Simulation summary

r²SCAN run on Ti2PtAl (space group Immm, orthorhombic) finished: product of resistivity and electron mean free path along the least favourable axis = 21.4 ×10⁻¹⁶ Ω m²
r²SCAN run on Lu3Ir2Ge3 (space group Cmcm, orthorhombic) finished: product of resistivity and electron mean free path along the least favourable axis = 35.0 ×10⁻¹⁶ Ω m²
r²SCAN run on MnPt5 (space group C2/m, monoclinic) finished: product of resistivity and electron mean free path along the least favourable axis = 13.3 ×10⁻¹⁶ Ω m²
r²SCAN run on YPt2Zn (space group R-3m) finished: product of resistivity and electron mean free path along the least favourable axis = 24.1 ×10⁻¹⁶ Ω m²
r²SCAN run on La2YRh4As3 (space group P-4m2, tetragonal) finished: product of resistivity and electron mean free path along the least favourable axis = 80.5 ×10⁻¹⁶ Ω m²
r²SCAN run on Sc2Co3Zn (space group R-3m) finished: product of resistivity and electron mean free path along the least favourable axis = 14.4 ×10⁻¹⁶ Ω m², spin polarization of the current = 49 %
r²SCAN run on NiIrIn2 (space group P4/mmm, tetragonal) finished: product of resistivity and electron mean free path along the least favourable axis = 16.1 ×10⁻¹⁶ Ω m²
r²SCAN run on Li2CrHfS4 (space group P2/m, monoclinic) finished: product of resistivity and electron mean free path along the least favourable axis = 109 ×10⁻¹⁶ Ω m²